DFT results

PET-OMat-S (machine-learned potential) gives ZrTiO4 [No. 11] a conventional cell volume of 144.3 Å³ and a number of atoms in the cell of 12.
r²SCAN gives LiAlF4 [No. 44] a unit cell volume of 191.2 Å³ and a number of atoms in the cell of 12.